Computed values

DFT (r2SCAN) gives Cu2GaAlO2Se2 (C2) a cell volume of 256.9 Å³ and a number of atoms in the cell of 16.

DFT (PBEsol) predicts that MgLaYO4 (I4mm) has a unit cell volume (Z = 2) of 176.0 Å³ and a volume per atom of 12.57 Å³.

DFT (r2SCAN) gives ScHfZnGa (F-43m) a conventional cell volume (16 atoms) of 288.3 Å³ and a volume per atom of 18.02 Å³.

r2SCAN+rVV10 gives CuAuS4 (P2_1/m) a cell volume of 229.7 Å³ and a number of formula units Z of 2.

hybrid DFT (HSE06) predicts that Tl2Si2O5 (P6_3/mmc) has a unit cell volume (54 atoms) of 1132 Å³.

DFT (r2SCAN) gives Mn4TaS8 (P3m1) a unit cell volume (13 atoms) of 243.8 Å³.

DFT (PBEsol) gives LiAgTe (F-43m) a unit cell volume (Z = 4) of 274.8 Å³.

hybrid DFT (HSE06) predicts that Mg2CdZn2Se5 (I-4m2) has a volume of the conventional unit cell of 510.8 Å³, a number of formula units Z of 2 and a volume per atom of 25.54 Å³.

HSE06+D3 predicts that HfZrSnSe6 (R3) has a unit-cell volume (hexagonal axes, Z = 3) of 713.5 Å³.

DFT (PBEsol) predicts that CaCuFeGe2 (I-4m2) (remark: not the ground state) has a conventional cell volume of 168.3 Å³ and a number of formula units Z of 2.

DFT (r2SCAN) gives ScLiO2 (R-3m) a cell volume (hexagonal axes) of 150.9 Å³ and a number of atoms in the cell of 12.

r2SCAN+rVV10 predicts that TlSbO3 (P-31c) has a volume of the unit cell of 344.6 Å³ and a number of atoms in the cell of 20.

DFT (r2SCAN) gives hcp nickel (P6_3/mmc) a volume of the conventional unit cell of 21.09 Å³ and a number of atoms in the cell of 2.

r2SCAN+D3(BJ) gives Bi6S2Te7 (C2/m) a cell volume V (Z = 2) of 996.6 Å³.

DFT (r2SCAN) gives Mn5Fe2H13 (P-1) a conventional cell volume of 148.0 Å³ and a number of atoms in the cell of 20.

r2SCAN+D4 gives Sr2Au4ZnAgAl4 (C2/m) a cell volume (Z = 2) of 497.6 Å³.

DFT (r2SCAN) predicts that Nb8SnC6As4 (P2/m) has a unit cell volume (Z = 1) of 291.6 Å³.

MACE-MPA-0 (machine-learned potential) predicts that Sc2ZrN3 (Immm) has a volume of the unit cell (12 atoms) of 140.1 Å³.

DFT (r2SCAN) gives SmAu4Hg2 (I4/mmm) a volume of the unit cell (14 atoms) of 289.4 Å³.

DFT (r2SCAN) gives Tb2Dy3S6 (C2/m) a cell volume (22 atoms) of 501.2 Å³ and a volume per atom of 22.78 Å³.

DFT (r2SCAN) predicts that Tl2MoO6 (Pbcn) has a conventional cell volume (Z = 4) of 486.7 Å³.

PET-MAD-S 1.6 (machine-learned potential) predicts that copper germanium selenide (Cc) has a volume of the unit cell of 518.0 Å³ and a number of formula units Z of 4.

PET-OMat-S (machine-learned potential) predicts that Y2ZrP3 (I4/mmm) has a unit-cell volume of 253.4 Å³ and a number of atoms in the cell of 12.

optB88-vdW predicts that hafnium(IV) telluride (P-3m1) has a volume of the conventional unit cell (3 atoms) of 95.01 Å³.

DFT (PBEsol) gives Rh4NiCu5 (P3m1) a cell volume V (Z = 1) of 123.6 Å³ and a volume per atom of 12.36 Å³.

DFT (r2SCAN) gives CrV2Se3 (P6_3/mcm) a cell volume (Z = 2) of 222.1 Å³.

DFT (r2SCAN) gives PtGe32Si31 (P-43m) a conventional cell volume (64 atoms) of 1366 Å³ and a volume per atom of 21.34 Å³.

MACE-MPA-0 (machine-learned potential) predicts that SrHfCu4Al2 (P-6m2) has a cell volume (8 atoms) of 144.1 Å³.

DFT (PBE) gives ordered Sn0.5Si0.5Pb4 (Cm) a cell volume V of 813.1 Å³ and a number of atoms in the cell of 20.

BLYP gives NaMgBN2 (I-4m2) a volume of the conventional unit cell of 156.5 Å³ and a number of atoms in the cell of 10.

DFT (PBE) gives sudburyite (palladium monoantimonide) a volume of the conventional unit cell (Z = 2) of 86.04 Å³.

SevenNet-l3i5 (machine-learned potential) predicts that calcium pyrotantalate (Fd-3m) has a unit cell volume of 1170 Å³ and a number of formula units Z of 8.